Simulation summary

Formula; Symmetry; Method; Remark; Result
cubic K2SnBr6; Fm-3m; r2SCAN; -; "unit cell volume 1206 Å³; number of formula units Z 4"
GaB4As5; Cm; PET-OMAD-S (machine-learned potential); -; "unit cell volume 302.1 Å³; number of atoms in the cell 20"
BiNbO₄; Cm; r2SCAN; -; "unit cell volume 185.4 Å³; number of atoms in the cell 12; volume per atom 15.45 Å³"
half-Heusler TiNiSi; -; PBE; -; "cell volume 173.3 Å³; number of atoms in the cell 12; volume per atom 14.44 Å³"
KAg₃F₄; Pm3̄m; r2SCAN; -; unit cell volume (Z = 1) 125.1 Å³
SrSnO3; R-3c; PBEsol; -; volume of the conventional unit cell (hexagonal axes, Z = 6) 399.0 Å³
Pt2CuAl; P4/mmm; EAM (force field); doubtful: it relaxed to a cell whose proportions differ from the given one's by over 8%; cell volume (4 atoms) 55.98 Å³
MoSTe; Cm; PBE+D3(BJ); -; "conventional cell volume 377.7 Å³; number of atoms in the cell 18; volume per atom 20.98 Å³"
W₂SCl₂; Cmcm; r²SCAN+rVV10; -; "volume of the conventional unit cell 1286 Å³; number of atoms in the cell 60"
V₂NiB₆; P6/mmm; r2SCAN; -; volume of the conventional unit cell (Z = 1) 70.20 Å³
PbZn₆Pd₇F₄₂; P1; r²SCAN0; -; "volume of the conventional unit cell 692.2 Å³; number of atoms in the cell 56"
ZrTa₃Si₄; Pmm2; LDA; -; "cell volume 127.2 Å³; number of atoms in the cell 8; volume per atom 15.91 Å³"
CaBeP; P6₃/mmc; r2SCAN; -; unit cell volume (6 atoms) 101.9 Å³
TaVO₅; I4mm; PET-MAD-S 1.6 (machine-learned potential); -; cell volume V (14 atoms) 236.7 Å³
BiAlO₃; R3̄; vdW-DF3-opt2; -; "cell volume V (hexagonal axes) 426.0 Å³; number of formula units Z 6"
V₃Ag₄; P6/mmm; HSE06; -; cell volume V (Z = 1) 108.4 Å³